We ran r2SCAN meta-GGA on DyNi4P2 [P42/mnm] and found that its partial DOS of Dy 5d states at E_F per eV and Dy atom is 0.52, its partial DOS of Ni 3d states at E_F per eV and Ni atom is 0.86 and its partial DOS of P 3p states at E_F per eV and P atom is 0.39. When orthorhombic La3BaTe4 [Cmmm] is calculated with r2SCAN+rVV10, the partial DOS of Ba 5d states at E_F per eV and Ba atom is 0.48, the partial DOS of La 5d states at E_F per eV and La atom is 0.98, the partial DOS of La 4f states at E_F per eV and La atom is 0.22, the partial DOS of Te 5s states at E_F per eV and Te atom is 0.003 and the partial DOS of Te 5p states at E_F per eV and Te atom is 0.065.